With DFT (r2SCAN), we obtain for Au3Cs3Sb2 (space group Cmcm, no. 63) a magnetization M of 0.0 Bohr magnetons per atom. With DFT-PBE, we obtain for Pt3La7 (space group P63mc, no. 186) a ρ_calc of 8.38 g cm⁻³, a ΔE vs. competing phases of -28 meV per atom, an E_coh per atom of 5.40 eV/atom and a total DOS at the Fermi energy of 1.13 per eV per atom. Calculations on lithium orthotitanate (Li4TiO4) (space group Cmcm, no. 63) with r2SCAN+rVV10 yield a mean atomic volume of 10 Å³/atom. With DFT (r2SCAN), we obtain for Ba2NiH5 (space group I4mm) a maximum local moment m_max of 0.73 μ_B, a magnetisation μ0M of 0.00 T and a min(E_non-FM) − EFM of -42 meV per magnetic atom. Calculations on AcS (space group Cmcm) with DFT (r2SCAN) yield a computed band-gap energy of 0.0 eV. With DFT (LDA), we obtain for GaInSeTe (space group P-6m2, no. 187) (remark: without LO-TO splitting) a maximum zone-center phonon frequency (no LO-TO splitting) of 296 cm⁻¹. With r2SCAN+rVV10, we obtain for CaInN (space group P4/nmm) a ρ_calc of 5.19 g cm⁻³, a ΔE vs. competing phases of 5 meV per atom, an E_coh per atom of 3.95 eV/atom and a total DOS at the Fermi energy of 0.12 per eV per atom. Experimentally, CdTe (F-43m) has a band gap of 1.56 eV (bulk). Calculations on cadmium telluride (CdTe) (start: HSE06) with G0W0 from HSE06 yield a minimum direct energy gap Eg from HSE06-based G₀W₀ of 1.91 eV and a difference between the lowest direct and fundamental band gaps (E_dir − Eg) from G₀W₀ on top of HSE06 of 0.00 eV. Measurements on bulk ZrO2 (tetragonal, P42/nmc) find a band gap of 5.8 eV. With revTPSS, we obtain for the (100) surface plane of zirconia (ZrO2) (space group P42/nmc, no. 137) (16.3 Å slab) a computed band-gap energy of 3.5 eV. Experiment gives unstrained Ni3Si (Cu3Au type, Pm-3m) a = 3.504 Å and a density of 7.905 g/cm³. Calculations on L12 trinickel silicide (+1.6% [111] uniaxial strain) with DFT-PBEsol yield a unit-cell parameter a of 3.471 Å, a ρ_calc of 8.108 g cm⁻³, an average nearest-neighbor distance of 2.438 Å, a shortest Ni–X distance (X in the first shell) of 2.438 Å, a maximum first-shell Ni–neighbour separation r_max of 2.471 Å and a mean ε_trans of -0.370 %. Calculations on V3P (space group Pm-3n) with DFT-PBE yield a ρ_calc of 6.18 g cm⁻³, a ΔE vs. competing phases of 27 meV per atom, an E_coh per atom of 5.56 eV/atom and a total DOS at the Fermi energy of 0.47 per eV per atom. With DFT (r2SCAN), we obtain for Bf-titanium monoboride a magnetization M of 0.0 Bohr magnetons per atom. Calculations on A15 AuTa3 (space group Pm-3n, no. 223) with vdW-DF-C09 yield a mean density of states in a window of roughly ±0.2 eV centred on EF of 1.409 states/eV per atom. Calculations on Rb2PtH3I3 (space group P31m) with r2SCAN+rVV10 yield a ρ_calc of 4.79 g cm⁻³, a ΔE vs. competing phases of 18 meV per atom and an E_coh per atom of 2.91 eV/atom. Calculations on Ag4BaK (space group P6/mmm, no. 191) with DFT (r2SCAN) yield a bulk modulus of 26 GPa. Calculations on Hf4CN2 (space group I4/mmm, no. 139) with PET-MAD-S 1.6 (machine-learned potential) yield an E_f of -1.5 eV/atom.